Computed values

| crystal | symmetry | theory | lattice thermal conductivity along the most conductive direction at 300 K (dispersion-corrected r2SCAN) [W/(m K)] |
|---|---|---|---|
| MgSi2P2Cl2 | R3m | r²SCAN+rVV10 | 45.9 |
| InGeSe₃ | P3̄1m, no. 162 | r²SCAN+rVV10 | 4.6 |